Computed values

Y$_6$CuZn$_5$ (Cmmm) / r2SCAN / E$_{hull}$: 8 meV/atom / energy of cohesion: 3.35 eV per atom / total density of states (TDOS) at E$_F$: 0.84 per eV per atom / bare linear specific-heat coefficient γ$_b$: 23.6 mJ/(mol K²) / mass density: 5.72 g/cm3
NdRh₃C (Pm3̄m) / r2SCAN / E$_{hull}$: 0.0 meV/atom / total density of states (TDOS) at E$_F$: 0.13 per eV per atom / bare linear specific-heat coefficient γ$_b$: 1.55 mJ/(mol K²) / mass density: 10.39 g/cm3